Simulation summary

With r2SCAN+rVV10, we obtain for ScOBr (scandium oxide bromide) (space group No. 62) a dn_avg/dP of 33.16 10⁻³ per GPa, a maximum stress-optic coefficient of 8.26 per TPa, a max. AOFM for longitudinal acoustic waves of 49.81 10⁻¹⁵ s³/kg and a largest Brillouin scattering figure of merit n⁷p²/ρv of 697 10⁻⁹ m² s/kg.